Zr5Ru4Rh in P4/mmm was studied in DFT-r2SCAN, where its DOS at the Fermi level equals 0.37 per eV per atom.